First-principles data

| Formula | Space group | Method | Result |
|---|---|---|---|
| Mg2ZnO3 | P3m1 | DFT (PBEsol) | cell volume 142.3 Å³; number of atoms in the cell 12 |
| SnGeSeTe | P4/mmm | DFT (PBEsol) | unit cell volume 106.0 Å³; number of formula units Z 1; volume per atom 26.51 Å³ |